First-principles data

r2SCAN run on titanium beryllium carbide (Ti4Be2C5) in P-3m1, No. 164 finished: net magnetic moment = 0.00 μB per formula unit